First-principles data

## YPd₂O₄ (I4₁/a)
DFT-r2SCAN results
volume of the conventional unit cell: 330.4 Å³
number of atoms in the cell: 28

## SmMgCo (Cmcm)
DFT-r2SCAN results
cell volume (12 atoms): 272.6 Å³